r2SCAN+rVV10 gives Hf2O in #162 a theoretical VBM–CBM gap of 0.00 eV.